Computed values

Crystal  Symmetry  Method  Remark  Result
Ca4Te3Se  Pm-3m, #221  DFT-PBEsol  -  conventional cell volume 238.2 Å³; number of formula units Z 1
Hg2Pt2Ga  P4/mbm, #127  DFT-r2SCAN  -  volume of the conventional unit cell (10 atoms) 186.0 Å³
Ni7Ag  Fm-3m, #225  DFT-HSE06  doubtful  volume of the conventional unit cell 391.5 Å³; number of atoms in the cell 32; volume per atom 12.23 Å³
InGa5P6  P-4m2, #115  DFT-PBEsol  -  cell volume (12 atoms) 251.2 Å³
La4N2O3  C2/m  DFT-HSE06  -  unit-cell volume 345.7 Å³; number of atoms in the cell 18; volume per atom 19.20 Å³
WCu4  I4/m  DFT-PBEsol  -  unit cell volume 122.6 Å³; number of atoms in the cell 10
CrRhTe  F-43m, #216  DFT-PBEsol  -  unit cell volume 221.8 Å³; number of formula units Z 4; volume per atom 18.48 Å³
MgV2O2F8  C2/m  PET-OMAD-S+D3(BJ) (machine-learned potential)  -  unit cell volume 362.2 Å³; number of formula units Z 2
BaSn2V2O8  R-3m, #166  DFT-r2SCAN  -  conventional cell volume (hexagonal axes) 738.7 Å³; number of formula units Z 3
ScInGeO  R-3m, #166  DFT-PBEsol  -  volume of the conventional unit cell (hexagonal axes, 24 atoms) 439.8 Å³
HfSe2  R-3m  SCAN+rVV10  -  unit cell volume (hexagonal axes) 231.2 Å³; number of atoms in the cell 9; volume per atom 25.69 Å³
ZrHfCN  R3m, #160  DFT-PBEsol  -  unit cell volume (hexagonal axes) 144.5 Å³; number of formula units Z 3
Pd3Zn  I4/mmm, #139  DFT-r2SCAN  -  conventional cell volume (8 atoms) 116.6 Å³; volume per atom 14.57 Å³
BeB2S4  Pc, #7  DFT-r2SCAN  -  cell volume 200.1 Å³; number of formula units Z 2
Ti2Au3  Cmcm, #63  DFT-r2SCAN  -  conventional cell volume (Z = 4) 337.2 Å³
ScAu2Zn  Fm-3m  mBEEF  -  volume of the unit cell 275.2 Å³; number of formula units Z 4